crystal & space group & system & functional & electronic heat capacity coefficient γ [mJ/(mol K²)] & lab value \\
\hline
monoclinic LaNiO$_3$(010) slab & C2/c, #15 & 8.2 Å thin film & PBEsol+DMFT & 14.270 & - \\
Ta3V2CN4 & P3m1 & - & PBEsol+DMFT & 8.57 & - \\
orthorhombic SrTiPt$_2$ & Cmmm, #65 & - & PBEsol+DMFT & 8.176 & - \\
tetragonal Sc$_2$TiSiC & P4/mmm, #123 & - & PBEsol+DMFT & 9.015 & - \\
tetragonal Ti$_3$In & P4/mmm, #123 & - & PBEsol+DMFT & 20.404 & - \\
trigonal La$_2$Ag$_3$NiAl$_2$ & P3m1, #156 & - & PBEsol+DMFT & 16.032 & - \\
VFeCoNi & Pmmm & on the lattice of VFeCoAg & PBEsol+DMFT & 33.372 & - \\
orthorhombic NbW & Cmmm, #65 & - & PBEsol+DMFT & 2.860 & - \\
rhombohedral Sc$_3$Fe$_2$Ru$_6$Ni & R$\bar{3}$m, #166 & fixed Sc$_3$Fe$_2$Co$_6$Ni cell & PBEsol+DMFT & 54.62 & - \\
NbIrCuAl & P42/mmc & - & PBEsol+DMFT & 6.328 & - \\
orthorhombic Pt$_3$Ni$_3$Mg$_2$ & Pmmm, #47 & fixed Pt$_3$Ni$_3$Zn$_2$ cell & PBEsol+DMFT & 45.680 & - \\
orthorhombic Pt$_6$Ni$_5$Si(010) slab & Cmmm, #65 & 5.8 Å thin film & PBEsol+DMFT & 149.6 & - \\
cubic FeNi$_3$S$_4$ & P$\bar{4}$3m, #215 & - & PBEsol+DMFT & 25.616 & - \\
TaFeRhZn & F-43m & (110) surface, 8.5 Å film & PBEsol+DMFT & 14.188 & - \\
TaNbRu & I4mm & - & PBEsol+DMFT & 8.928 & - \\
C15 NbCo$_2$ & - & - & PBEsol+DMFT & 14.019 & Sommerfeld coefficient = 18.9 mJ/(mol K²) (MgCu2 type) \\
CdI2-type TiTe$_2$ & - & [1$\bar{1}$00] axis strained uniaxially by +1.5% & PBEsol+DMFT & 3.729 & - \\
orthorhombic TaTiVSi$_6$ & Fmm2, #42 & - & PBEsol+DMFT & 10.278 & - \\
CrIr3 & Pm-3m & +0.75% uniaxial strain along [111] & PBEsol+DMFT & 18.084 & - \\
tetragonal RuAl & P4/mmm, #123 & - & PBEsol+DMFT & 4.596 & - \\
monoclinic RuTlOCl$_4$ & C2/m, #12 & sheet, layer count 1 & PBEsol+DMFT & 4.718 & - \\
monoclinic CrV$_3$P$_4$ & Pm, #6 & -1% equibiaxial strain in (001) & PBEsol+DMFT & 13.104 & - \\
tetragonal La$_3$Pd$_2$O$_7$ & I4/mmm, #139 & - & PBEsol+DMFT & 10.97 & - \\
NiWSe4 & P2/c & -0.75% uniaxial strain along [100] & PBEsol+DMFT & 12.276 & - \\